First-principles data

| Formula | Space group | System | Theory | Remark | Result |
|---|---|---|---|---|---|
| CaGe2O5 | #55 | interstitial germanium (Ge_i) | r²SCAN with HSE06 band edges | further charges may be stable | emission width at 300 K (hole capture at charge 0) 0.70 eV |
| La3Rh7Au2 | R-3m | - | r2SCAN | - | width of hyperbolic range 0.00 eV; mean interband ε2 from 800 to 2500 nm 57 |
| Mg2SiO4 | Cmc21 | W substituting for Si, 1 in 10 | r²SCAN+D3(BJ) | doubtful: the run may have ended in a false, metastable or unconverged electronic or spin state | substitution energy 3.93 eV |
| ordered SrSe0.5S0.5 | #166 | - | r2SCAN | - | net moment 0.00 μB per atom |
| potassium tungstate | #12 | - | PBEsol | - | calculated least direct gap 4.77 eV |
| Hf3NbC4 | #221 | - | PBEsol | - | Poisson's ratio (Hill average) 0.201; longitudinal speed of sound in a polycrystal 6.721 km/s; transverse speed of sound in a polycrystal 4.111 km/s; elastic Debye temperature 592.2 K |
| YInS2 | R3m | - | r²SCAN and r²SCAN+rVV10 | signs depend on the cell's orientation | Pockels coefficient (r33) 14.3 pm/V; Pockels coefficient (r22) -9.36 pm/V; Pockels coefficient (r13) 3.54 pm/V; Pockels coefficient (r51) -1.82 pm/V |
| Tl2Ag2NpS4 | #12 | - | r2SCAN | - | calculated least direct gap 1.13 eV |